First-principles data

Compound  Symmetry  Functional  Remark  Result
InScN$_{2}$  C2/m  PET-MAD-S 1.6+D3(BJ) (machine-learned potential)  -  unit-cell volume 188.9 Å³; number of formula units Z 4
MnGa$_{2}$  P$\bar{1}$  r2SCAN+rVV10  -  unit-cell volume (6 atoms) 89.10 Å³; volume per atom 14.85 Å³
HfPdPtAu  F222  vdW-DF2  -  unit-cell volume 294.9 Å³; number of atoms in the cell 16
Lu  P63/mmc  CHGNet 0.3.0 (machine-learned potential)  -  unit-cell volume (2 atoms) 59.72 Å³
FeCo$_{2}$B$_{4}$  Immm  PBEsol  -  unit-cell volume 104.1 Å³; number of formula units Z 2
Ba$_{2}$Y$_{2}$Te$_{3}$SeH$_{2}$  Fmmm  r2SCAN  -  unit-cell volume 1208 Å³; number of atoms in the cell 40
CdSnSeBr$_{2}$  Cmcm  r2SCAN  -  unit-cell volume (20 atoms) 592.4 Å³
rutile-type IrO$_{2}$  -  PET-MAD (a learned potential that was trained on r2SCAN), at its own relaxed structure and not DFT's  -  unit-cell volume 63.84 Å³; number of atoms in the cell 6
Cs3KAg2P2  Pm  LDA  -  unit-cell volume 243.0 Å³; number of formula units Z 1; volume per atom 30.37 Å³
HfZrGe$_{2}$O$_{8}$  Pm  MACE-MPA-0 (machine-learned potential)  -  unit-cell volume 136.2 Å³; number of formula units Z 1
Sr$_{4}$PN$_{3}$  Cm  HISS  doubtful: it relaxed to a cell whose proportions differ from the given one's by over 8%  unit-cell volume 386.4 Å³; number of formula units Z 2; volume per atom 24.15 Å³
Ag$_{3}$Zn  I4/mmm  r2SCAN  -  unit-cell volume (8 atoms) 131.7 Å³
Na$_{2}$MnB$_{2}$O$_{5}$  Aea2  PBE  -  unit-cell volume 552.4 Å³; number of formula units Z 4
HfC  P6$_{3}$mc  LDA  -  unit-cell volume 111.0 Å³; number of atoms in the cell 8; volume per atom 13.88 Å³
C11H12F3NO2  P21  r2SCAN+rVV10  -  unit-cell volume 556.8 Å³; number of formula units Z 2
Al$_{3}$Te$_{4}$  C2/m  r2SCAN  -  unit-cell volume 373.2 Å³; number of atoms in the cell 14
Na2HgCl2Br2  C2  PBEsol  -  unit-cell volume 390.3 Å³; number of atoms in the cell 14; volume per atom 27.88 Å³
RuPd$_{3}$Ge$_{4}$  Pm  PBEsol  -  unit-cell volume 123.2 Å³; number of atoms in the cell 8
Rh2Ge3Te3  R-3  r2SCAN  -  unit-cell volume (hexagonal axes, 48 atoms) 1093 Å³
Hf6Al2O  P-3m1  MACE-MPA-0 (machine-learned potential)  -  unit-cell volume (9 atoms) 164.7 Å³
Nb$_{3}$Mo  Cmcm  r2SCAN  -  unit-cell volume 276.8 Å³; number of formula units Z 4
Ta$_{2}$ZnAl  I4/mmm  SCAN  -  unit-cell volume 127.3 Å³; number of atoms in the cell 8
Nb$_{6}$FePd  Pm$\bar{3}$  BEEF-vdW  -  unit-cell volume (8 atoms) 135.9 Å³; volume per atom 16.99 Å³
Ta$_{8}$Ru  I4/mmm  PET-OMAD-S (machine-learned potential)  -  unit-cell volume 308.2 Å³; number of formula units Z 2